First-principles data

According to r2SCAN-L, CoB in Pnma has a formation energy from the elements of -0.3 eV/atom. According to r2SCAN, Ca₃(SeO₃)₂I₂ in C2/c has a formation energy from the elements of -2.0 eV/atom.